crystal & symmetry & functional & result \\
\hline
Ca2CoGa4Ge2 & I4/mmm & r2SCAN & cell volume V 340.9 Å³; number of formula units Z 2 \\
SnSi4C3Ge2 & Imm2 & r2SCAN+rVV10 & cell volume V (Z = 2) 319.6 Å³ \\
CaGa2P2 & R-3m & PBE & cell volume V (hexagonal axes) 321.9 Å³; number of atoms in the cell 15; volume per atom 21.46 Å³ \\
Cu2HgGeS2Te2 & Fmm2 & PET-OMAD-S (machine-learned potential) & cell volume V (32 atoms) 753.9 Å³; volume per atom 23.56 Å³ \\
VCr2B2 & Cmmm & r2SCAN & cell volume V (20 atoms) 181.8 Å³ \\
La4AgTe3 & Pm-3m & r2SCAN & cell volume V (8 atoms) 270.3 Å³ \\
Ti3N & P4_2/mnm & r2SCAN & cell volume V 222.4 Å³; number of formula units Z 4; volume per atom 13.90 Å³ \\
ZrTa3Zn2 & Fmm2 & r2SCAN & cell volume V 413.7 Å³; number of atoms in the cell 24 \\
CePd2Al3In5 & Cm & PET-OMat-S (machine-learned potential) & cell volume V (22 atoms) 476.8 Å³ \\
Ag5FBr4 & I4/mmm & PBEsol & cell volume V 452.1 Å³; number of formula units Z 2 \\
RuIr & R-3m & PET-OMat-S (machine-learned potential) & cell volume V (hexagonal axes, 12 atoms) 169.8 Å³ \\
Ga2Al4P2SbAs3 & P1 & MACE-MPA-0+D3(BJ) (machine-learned potential) & cell volume V (12 atoms) 271.8 Å³ \\
MoAl5 & P6_322 & r2SCAN & cell volume V 181.2 Å³; number of atoms in the cell 12 \\
Hg2AsCl & P3m1 & SevenNet-0 (machine-learned potential) & cell volume V (4 atoms) 109.8 Å³ \\
Ru2PtNiAl4 & P4mm & LDA & cell volume V 102.8 Å³; number of atoms in the cell 8; volume per atom 12.86 Å³ \\
Ba3Sr2CaO6 & C2 & PBEsol & cell volume V (Z = 2) 437.7 Å³ \\
tetragonal cesium azide & I4/mcm & r2SCAN & cell volume V (16 atoms) 349.3 Å³ \\
Tl3CeF6 & P2_1/c & r2SCAN+U & cell volume V 427.8 Å³; number of atoms in the cell 20; volume per atom 21.39 Å³ \\
Cu4SO & P-43m & r2SCAN & cell volume V (Z = 1) 95.02 Å³ \\
beta-PbO2 & P42/mnm & WC & cell volume V (6 atoms) 88.75 Å³ \\
BiCrO4 & I4_1/amd & r2SCAN & cell volume V 338.9 Å³; number of formula units Z 4 \\
Ni3Cu3Sb2 & Pmm2 & PET-OMat-S (machine-learned potential) & cell volume V (Z = 1) 109.6 Å³ \\
In4Al3N6As & R3m & HSE06 & cell volume V (hexagonal axes, 42 atoms) 621.7 Å³ \\
nickel & R-3m & SevenNet-l3i5 (machine-learned potential) & cell volume V (hexagonal axes, 9 atoms) 97.43 Å³ \\